First-principles data

Within DFT (PBE), CaC2-type LuC2 is found to have a volume of the unit cell (6 atoms) of 77.46 Å³.

Within rev-vdW-DF2, SnGeSe2 (P21/c) is found to have a volume of the unit cell of 406.7 Å³, a number of formula units Z of 4 and a volume per atom of 25.42 Å³.

BaCaMg4As4 (Cmme) was studied in DFT (PBEsol), where its volume of the unit cell equals 958.1 Å³, its number of formula units Z equals 4 and its volume per atom equals 23.95 Å³.

Within PET-OMat-S (machine-learned potential), Al5N3As2 (I-4m2) is found to have a volume of the unit cell (20 atoms) of 294.7 Å³.

Within r²SCAN+rVV10, MnSn3Ge8Te12 (Cm) is found to have a volume of the unit cell of 1364 Å³, a number of atoms in the cell of 48 and a volume per atom of 28.42 Å³.

Within r²SCAN+rVV10, Ag3Bi3SnSe8 (R-3m) is found to have a volume of the unit cell (hexagonal axes, Z = 3) of 1148 Å³ and a volume per atom of 25.52 Å³.

low-temperature phase MnBi (P63/mmc) was studied in r2SCAN meta-GGA, where its volume of the unit cell (4 atoms) equals 97.28 Å³ and its volume per atom equals 24.32 Å³.

Ta4CoSi (I422) was studied in SevenNet-l3i5 (machine-learned potential), where its volume of the unit cell (12 atoms) equals 192.5 Å³ and its volume per atom equals 16.04 Å³.